K₃LiPu₂Se₆ (C2/m, no. 12) was studied in r2SCAN+rVV10, where its cohesive energy equals 3.90 eV atom⁻¹, its crystal density equals 5.26 g cm⁻³ and its energy of formation including the spin-orbit interaction equals -1.594 eV atom⁻¹.

Within r2SCAN, Na₃PaNp₂N₆ (C2/m, no. 12) is found to have a cohesive energy of 5.15 eV atom⁻¹, a crystal density of 7.79 g cm⁻³ and an energy of formation including the spin-orbit interaction of -1.239 eV atom⁻¹.

Within r2SCAN, LiYbP4O12 (C2/c) is found to have a cohesive energy of 5.44 eV atom⁻¹, a crystal density of 3.78 g cm⁻³ and an energy of formation including the spin-orbit interaction of -2.597 eV atom⁻¹.

Within r2SCAN+rVV10, AuI₅ (C2/c, no. 15) is found to have a cohesive energy of 1.87 eV atom⁻¹, a crystal density of 5.91 g cm⁻³ and an energy of formation including the spin-orbit interaction of -0.025 eV atom⁻¹.

Within r2SCAN, Ba₅Ag₂Sn (I4/mcm, no. 140) is found to have a cohesive energy of 2.79 eV atom⁻¹ and a crystal density of 5.15 g cm⁻³.

YCo3O6 (C2/m) was studied in r2SCAN, where its cohesive energy equals 5.50 eV atom⁻¹ and its crystal density equals 5.60 g cm⁻³.

Within r2SCAN, Mg₂GaSbN₄ (Pmn2₁, no. 31) is found to have a cohesive energy of 4.06 eV atom⁻¹, a crystal density of 4.79 g cm⁻³ and an energy of formation including the spin-orbit interaction of -0.558 eV atom⁻¹.

Within r2SCAN, Ba₂Sr₈Pd (P1̄, no. 2) is found to have a cohesive energy of 2.19 eV atom⁻¹ and a crystal density of 3.02 g cm⁻³.